DFT results

A-type La2O3, lanthanum–oxygen divacancy (VLa–VO)
functional: HSE06
remark: the host may rearrange around v_La–v_O(+2); a lower state of v_La–v_O(+2) may be missing; the host may rearrange around v_La–v_O(+1)
(2+/+) level relative to the valence band maximum: 0.99 eV
(2+/+) level's depth below the conduction band minimum: 4.31 eV